Calculated properties

Within r²SCAN, KReO6C in I-4 (element: O) is found to have an average O 1s screening shift of 2.97 eV.